Simulation summary

[PET-OMat-S (machine-learned potential)] MnB2 (P6/mmm, no. 191): unit cell volume (Z = 1) = 22.64 Å³
[HSE] Pb4MnSe4Te (I-4): unit-cell volume = 608.7 Å³, number of atoms in the cell = 20, volume per atom = 30.44 Å³